First-principles data

1. MgNb4VO12 in P1, #1: r2SCAN+U shifted to the HSE06 gap refractive index at 589 nm (at 32° from a) 2.28, refractive index at 589 nm (at 39° from c) 2.29, refractive index at 589 nm (at 44° from b) 2.42